Ho3TaO7 in C2221, at 300 K
functional: r²SCAN
phonon thermal conductivity in the a direction inside one 100 nm grain: 1.6 W/(m·K)
κ_L along b in a single 100 nm grain: 1.9 W/(m·K)
intragranular κ_lat along the c axis (grain size 100 nm): 2.4 W/(m·K)

Mg₂Bi₃Sb₃O₁₄ in R-3m, holes
functional: r2SCAN with spin–orbit coupling
Seebeck coefficient at 600 K and a carrier concentration of 1e+18 cm⁻³: 780 μV K⁻¹
Seebeck coefficient at 600 K and a carrier concentration of 1e+19 cm⁻³: 581 μV K⁻¹
Seebeck coefficient at 600 K and a carrier concentration of 1e+20 cm⁻³: 383 μV K⁻¹
Seebeck coefficient at 600 K and a carrier concentration of 1e+21 cm⁻³: 182 μV K⁻¹

Ag₂CaF₈ in C2/c
functional: r²SCAN
E(VB) − E(VB−1): 0.00 eV

RuFeCoGa in P4/nmm
functional: HSE06
theoretical band-gap energy: 0.00 eV

Sr3N2 in P-3m1
functional: EV93
density of electronic states g(E) within roughly 0.2 eV on either side of the Fermi level: 1.097 states/eV per atom

CsCl-type RhGd (110) surface
functional: r²SCAN
electron work function: 3.47 eV

BiYS₃ in P2₁/m
functional: PBEsol
Debye temperature from elastic constants: 260.2 K

hexagonal TaB₂(0001) grown on trigonal Li₂CeP₂(0001)
functional: r2SCAN+rVV10
remark: this method failed a lab check: work of separation
ideal work of separation (W_sep): 2.13 J/m2